First-principles data

Within WC, tetragonal TaVSi₂SbP (P4mm) (remark: doubtful: it includes the strain energy of another functional's geometry) is found to have an energy relative to the composition-weighted average of TaVSi₂Sb₂ and TaVSi₂P₂ in their P4mm forms of 95.78 meV atom⁻¹.
rhombohedral Ba₃Bi(BO₃)₃ (R3̄) was studied in r²SCAN, where its ratio of bulk to shear moduli (K/G) equals 2.14, its speed of longitudinal sound waves equals 4.64 km s⁻¹, its sound velocity v_T (shear mode) equals 2.49 km s⁻¹, its Debye-averaged speed of sound equals 2.78 km s⁻¹, its Debye temp. equals 338 K and its lower limit of lattice thermal conductivity equals 0.89 W m-1 K-1.
Within r²SCAN, a dilute As solute in TiGeSi (C2/c) (remark: it replaces Si; with a chemical potential of -0.27 eV for the replaced atom) is found to have an impurity solution energy relative to its pure element of -0.45 eV.
orthorhombic BaNiO₂ (Cmcm) was studied in r2SCAN+U, where its thermal pressure slope ∂P_th/∂T along a at room temperature equals 3.5 MPa/K, its thermal pressure slope ∂P_th/∂T along b at room temperature equals 3.1 MPa/K and its ∂P_c/∂T at constant strain at room temperature equals 4.2 MPa/K.
rhombohedral BeMg₃S₂Se₂ (R3m) (-2.25% (101̄0) biaxial strain) was studied in HSE, where its calculated VBM–CBM gap equals 3.52 eV.
Au2InGe (R-3m) was studied in r²SCAN, where its plasma frequency equals 8.96 eV, its v_F,rms equals 12.7 ×10⁵ m/s, its ρλ equals 8.01 ×10⁻¹⁶ Ω m², its plasma frequency along the direction where it is lowest equals 8.28 eV, its max. plasma freq. equals 9.28 eV and its ρλ along the most favorable axis equals 7.52 ×10⁻¹⁶ Ω m².
Within r²SCAN, NbBe2 (Fd-3m) is found to have a modulus of rigidity (G) of 110 GPa, a Young's modulus (Y) of 268 GPa, a Poisson's coefficient ν of 0.22, a crystal density of 5.29 g/cc, a bulk modulus of 159 GPa and a universal elastic anisotropy (A_U) of 0.00. Measurements on it find a density of 5.279 g/cm³ (X-ray density).
Within r2SCAN+rVV10, monoclinic Ag₂PS₅ (Cm) is found to have an average atomic basin volume of silver from Bader analysis of 21.4 Å³, an average atomic basin volume of phosphorus from Bader analysis of 10.5 Å³ and an average atomic basin volume of sulfur from Bader analysis of 24.4 Å³.
Within r²SCAN, hexagonal Sc₄ZnC₂Sb (P6̄m2) is found to have a formation energy from the elements of -0.65 eV/atom.
An O vacancy (V(O)) in monoclinic AgAuO₂ (P2₁/c) was studied in r2SCAN with HSE06 band edges, where its ZPL energy for hole capture by the -1 charge state equals 1.43 eV, its reorganisation energy λ for hole capture by a centre of charge -1 equals 0.25 eV, its average phonon energy ⟨ħω⟩ for hole trapping at a defect of charge -1 equals 33 meV, its classical barrier for nonradiative hole capture in charge state -1 equals 1.38 eV, its emission maximum assuming radiative hole capture by a center of charge -1 equals 1.18 eV and its PL FWHM (300 K, hole capture, initial charge -1) equals 0.29 eV.
rhombohedral Cs₄Y₃ScTe₈ (R3̄m) was studied in r2SCAN+rVV10, where its formation energy from the elements equals -1.62 eV/atom.
Within r²SCAN, the (010) surface of ScPtGa2 (Cmcm) (ending in Sc over 2 Ga) is found to have a perpendicular relaxation of the outermost scandium atoms away from the slab's central plane of -0.24 Å.
rhombohedral MnFe₂Sb₂(PO₄)₆ (R3̄) (evaluated at temperature T = 300 K) was studied in r2SCAN+U, where its median velocity of the phonons responsible for heat conduction equals 2.2 km s⁻¹.
Within r2SCAN+rVV10, the W(110) [Im3̄m]/CdZnTe₂(100) [P4̄m2] [zincblende (110)] interface is found to have a shortest interatomic distance across the interface of 2.78 Å and an interfacial dipole of 1.23 eV.
Within r2SCAN+SOC, negative charge carriers (e⁻) in orthorhombic BaTi₂O₅ (BT2) (Pnma) is found to have a highest power factor normalised by the relaxation time at room temperature of 7.2 ×10¹⁰ W/(m K² s) and a highest power factor normalised by the relaxation time at 900 K of 22 ×10¹⁰ W/(m K² s).
Within r²SCAN, spinel magnesium scandium selenide (Fd3̄m) is found to have a hull distance of 0.0 meV atom⁻¹, a cohesive energy of 4.67 eV/atom and a crystal density of 4.09 g/cc.